Calculated properties

crystal; space group; theory; unit-cell volume (20 atoms) [Å³]; volume per atom [Å³]
CaAg2S2; P4_12_12, No. 92; r2SCAN+rVV10; 405.8; 20.29